| formula | space group | theory | result |
|---|---|---|---|
| chalcopyrite CuGaS2 | I-42d | DFT-PBEsol | unit cell volume 292.5 Å³; number of atoms in the cell 16 |
| MoTiHf2Si4 | Pm, No. 6 | DFT-r2SCAN | unit cell volume (Z = 1) 125.2 Å³; volume per atom 15.65 Å³ |
| AuWZr2 | P4/mmm, No. 123 | MACE-MPA-0 (machine-learned potential) | unit cell volume (Z = 1) 77.27 Å³ |
| Nb4Ge3 | I222, No. 23 | DFT-r2SCAN | unit cell volume (42 atoms) 717.4 Å³ |
| ZnLiPdBa | R3m, No. 160 | PET-OMat-S (machine-learned potential) | unit cell volume (hexagonal axes) 301.6 Å³; number of formula units Z 3 |
| Al7Co | Fm-3m, No. 225 | SevenNet-0 (machine-learned potential) | unit cell volume (32 atoms) 475.3 Å³ |
| Re4ScGe2 | P42/mnm, No. 136 | DFT-r2SCAN | unit cell volume (14 atoms) 224.6 Å³ |
| Ga2Mg5Sc | Immm, No. 71 | r2SCAN+rVV10 | unit cell volume (Z = 2) 336.6 Å³ |
| GeSi2O6 | I-42m | DFT-PBE | unit cell volume 703.8 Å³; number of atoms in the cell 36 |
| LiHfNO | Pmmn | AM05 | unit cell volume 84.21 Å³; number of atoms in the cell 8 |
| hexagonal antiperovskite Ba3SbN | P63/mmc, No. 194 | r2SCAN+rVV10 | unit cell volume (Z = 2) 325.3 Å³ |
| NiAs-type FeSe | - | PET-OMat-S (machine-learned potential) | unit cell volume (Z = 2) 66.81 Å³; volume per atom 16.70 Å³ |
| SnY2I2 | P-3m1, No. 164 | r2SCAN+rVV10 | unit cell volume (5 atoms) 176.0 Å³ |
| VAgSrTe3 | P21/m, No. 11 | DFT-PBEsol | unit cell volume (12 atoms) 312.5 Å³ |
| Cr3Nb2Ta2 | P3m1, No. 156 | DFT-r2SCAN | unit cell volume (Z = 1) 107.7 Å³ |
| Rb3SbS2F4 | P3m1, No. 156 | r2SCAN+rVV10 | unit cell volume 485.4 Å³; number of formula units Z 2; volume per atom 24.27 Å³ |